crystal & symmetry & system & theory & remark & result \\
\hline
rhombohedral YOF & - & C_i migration, 4+ charge state & r2SCAN meta-GGA & In r2SCAN a form with the displaced host atom further from the guest, or the host further rearranged, lies up to 0.2 eV below the lowest compact form; In r2SCAN the search met a form with two or more host atoms on other elements' sites, 1.8 eV under the path's top; this method missed its lab check & ΔE_m for migration in the (0 0 1) plane 1.39 eV \\
wurtzite GaN & - & La_i migration, 3+ charge state & r2SCAN meta-GGA & In r2SCAN a form with the displaced host atom further from the guest, or the host further rearranged, lies up to 0.8 eV below the lowest compact form & ΔE_m for migration in the (0 0 1) plane 0.86 eV; E_m (3D, upper bound) 1.40 eV \\
zinc blende ZnSe & - & H_i migration, 1+ charge state & HSE06 hybrid DFT & this method missed its lab check & three-dimensional diffusion barrier 0.55 eV \\
BAs & - & H migration by the interstitial mechanism, zinc-blende, charge -1 & r2SCAN meta-GGA & this method missed its lab check & three-dimensional diffusion barrier 1.00 eV \\
zinc blende ZnS & - & interstitial vanadium diffusion, 2+ charge state, unpaired electrons: 3 & HSE06 hybrid DFT & By the program's test, r2SCAN's top is a crossing of two electronic states, and not a smooth saddle; this method missed its lab check & three-dimensional diffusion barrier 1.63 eV \\
Cu2O & Pn-3m & K migration by the interstitial mechanism, cuprite, charge +1 & HSE06 hybrid DFT & - & three-dimensional migration energy 0.18 eV \\
SiC & - & As migration by the interstitial mechanism, 4H, charge +1, unpaired electrons: 2 & RPA+ on HSE06's orbitals & If the spin changes on the way, to 0 unpaired electrons, the barrier in HSE06 could be as low as 3.06 eV; The program warned of lost_moment; this method missed its lab check & ΔE_m for migration in the (0 0 1) plane 2.97 eV \\
tetragonal YTi2Ga4 & I4/mmm & gallium vacancy (V_Ga) diffusion, path: the easiest & r²SCAN on a learned potential's paths & - & activation energy for migration 0.97 eV \\
corundum Al2O3 & - & aluminum-vacancy-assisted migration of aluminum-site scandium, 3- charge state & HSE06 hybrid DFT & - & three-dimensional migration energy 2.50 eV; energy of the highest-lying transition state in which the impurity atom moves 2.31 eV \\
zircon-type HfSiO4 & - & B_i migration, 3+ charge state & r2SCAN meta-GGA & this method missed its lab check & diffusion barrier along [0 0 1] 0.54 eV \\
orthorhombic SrSnO3 & Imma & strontium vacancy (V_Sr) diffusion, ion charge: 2, path: the easiest & r²SCAN on a learned potential's paths & - & activation energy for migration 3.46 eV \\
zinc blende CdTe & - & tellurium-vacancy-assisted migration of tellurium-site chlorine, 3+ charge state & r2SCAN meta-GGA & The guest and the vacancy have formal charges of one sign, so they may repel, and be kept together only by the definition; The lowest form's or the saddle's largest moves, in the smaller cell and then in HSE06, add up to over 0.8 Å, so HSE06's value is less sure; this method missed its lab check & three-dimensional diffusion barrier 1.09 eV \\